DFT results

palladium diselenide (#58) was studied in PET-MAD-S 1.6 (machine-learned potential), where its conventional cell volume (6 atoms) equals 125.9 Å³.

cubic columbium carbide was studied in DFT (PBE), where its cell volume V (Z = 4) equals 90.99 Å³.

Mg3WO6 (#14) was studied in MACE-MPA-0 (machine-learned potential), where its volume of the unit cell equals 215.0 Å³, its number of formula units Z equals 2 and its volume per atom equals 10.75 Å³.

Within RPBE, TaRuIrCo (#47) is found to have a cell volume (4 atoms) of 57.20 Å³.

Li3TlF6 (#146) was studied in r²SCAN+rVV10, where its volume of the conventional unit cell (hexagonal axes, 30 atoms) equals 318.6 Å³.

ordered TiReS3.5Te0.5 (#6) was studied in DFT-LDA, where its unit cell volume equals 213.3 Å³, its number of atoms in the cell equals 12 and its volume per atom equals 17.78 Å³.

Within DFT (r2SCAN), TaAu3 (#59) is found to have a cell volume V of 138.0 Å³ and a number of atoms in the cell of 8.

Sr2SnTiO6 (Fm-3m) was studied in DFT (PBEsol), where its unit cell volume equals 504.5 Å³ and its number of atoms in the cell equals 40.

SrLaCuS3 (#63) was studied in DFT (PBEsol), where its unit-cell volume (24 atoms) equals 547.8 Å³.

Within DFT (PBEsol), Y3Au2In (#123) is found to have a unit cell volume of 140.8 Å³, a number of atoms in the cell of 6 and a volume per atom of 23.47 Å³.

Within DFT (PBEsol), BaCu2Si2N (Fmmm) is found to have a unit-cell volume (Z = 4) of 388.3 Å³.

Within DFT (PBEsol), Sc4VFe3O12 (#2) (remark: doubtful) is found to have a unit cell volume (20 atoms) of 185.8 Å³.

Y6ScInN8 (P2/m) was studied in r²SCAN+rVV10, where its cell volume V equals 222.8 Å³, its number of atoms in the cell equals 16 and its volume per atom equals 13.92 Å³.

TiNbMo2 (#225) was studied in DFT (PBE), where its volume of the unit cell equals 262.7 Å³ and its number of formula units Z equals 4.

URh2B2C (#69) was studied in DFT (PBEsol), where its cell volume equals 284.8 Å³ and its number of atoms in the cell equals 24.

rocksalt strontium monosulfide (#225) was studied in PET-OMAD-S+D3(BJ) (machine-learned potential), where its volume of the unit cell equals 204.9 Å³, its number of atoms in the cell equals 8 and its volume per atom equals 25.61 Å³.

rocksalt gallium monoarsenide was studied in RPBE, where its unit cell volume equals 165.1 Å³ and its number of formula units Z equals 4.

Within HSEsol, LiBaInP2 (#119) is found to have a cell volume V (10 atoms) of 225.0 Å³.

YVS4 (I41/amd) was studied in PET-OMAD-S (machine-learned potential), where its unit-cell volume (Z = 4) equals 560.6 Å³.

Within r²SCAN+rVV10, Rb2Mo2O5(C2O4)2·2H2O (#14) is found to have a cell volume V (Z = 2) of 711.2 Å³.

AgCu2In (P3m1) was studied in vdW-DF-cx, where its unit cell volume (Z = 1) equals 63.93 Å³.

Within DFT (r2SCAN), marcasite-type nickel diantimonide is found to have a unit cell volume of 126.8 Å³, a number of atoms in the cell of 6 and a volume per atom of 21.13 Å³.

Within PBE+D3(BJ), 2H-SnS2 (P-3m1) is found to have a volume of the conventional unit cell of 67.54 Å³ and a number of atoms in the cell of 3.

CsTlCu2Cl4 (#23) was studied in DFT (r2SCAN), where its unit cell volume (16 atoms) equals 490.5 Å³.